## RuTa$_2$Hf$_2$ (I4/mmm, tetragonal)
r2SCAN results
states at Fermi level with spin-orbit coupling: 1.07 per eV per atom
cohesive energy with spin-orbit coupling: 6.92 eV/atom